First-principles data

cubic perovskite strontium metasilicate, uniaxial [110] strain of -2.4%, laterally clamped | r²SCAN | E_strained − E_unstrained 9.723 meV per atom | σ (uniaxial, tension positive) -13.07 GPa
Li₃Ce₃USe₈ [No. 166] | r2SCAN+rVV10 | average volume per atom 26 Å^3/atom
Mg₂Rh₃Ga₂ [No. 12] | r²SCAN | 4d-projected local density of states at the Fermi level per eV per rhodium atom 0.48 | 4s-projected local density of states at the Fermi level per eV per gallium atom 0.051 | 4p-projected local density of states at the Fermi level per eV per gallium atom 0.39
LiBa₂CuP₂ [No. 187] | r²SCAN | CBM effective mass 0.59 mₑ
ZnSnSe₂ [No. 11] | r2SCAN+rVV10 | average volume per atom 25 Å^3/atom
Sr2ZrPtO6 [I4/m] | PBEsol (remark: doubtful) | hole effective mass (harmonic mean over directions) 1.828 mₑ
(101̄0)-oriented LaPdHg surface [No. 189], 13.4 Å thick film | HSE06 | calculated Eg 0.0 eV
InPaO₃ [No. 221] | HSE06 | ΔEf -2.7 eV atom⁻¹